DFT results

Crystal, Theory, Remark, High-frequency dielectric constant ε∞, Static dielectric constant (electronic + ionic)
amorphous Al52Zr20Si19Mg9 oxide, r²SCAN+rVV10, a learned potential made the glass, 3.07, 9.94
amorphous Ta51Te49 oxide, r²SCAN+rVV10, a learned potential made the glass, 4.41, 22.0
amorphous Hf0.45Y0.28Al0.27O1.72, r²SCAN+rVV10, a learned potential made the glass, 3.83, 16.8
amorphous Si0.55Y0.36Ca0.09O1.73, r²SCAN+rVV10, a learned potential made the glass, 2.92, 9.49
amorphous Se0.87In0.13, r²SCAN+rVV10, a learned potential made the glass, 8.57, 14.1
amorphous Si0.44S0.34Ge0.22, r²SCAN+rVV10, a learned potential made the glass, 9.54, 12.4
amorphous tin zinc oxide (Zn/(Sn+Zn) = 0.21), r²SCAN+rVV10, a learned potential made the glass, 4.26, 15.1
"amorphous S-Ge (40 at.% Ge, balance S)", r²SCAN+rVV10, a learned potential made the glass, 6.10, 11.1
amorphous Zn67Sn33 oxide, r²SCAN+rVV10, a learned potential made the glass, 4.30, 14.7
amorphous Si0.91Zr0.09Ox, r²SCAN+rVV10, a learned potential made the glass; the cells have voids, 2.28, 4.38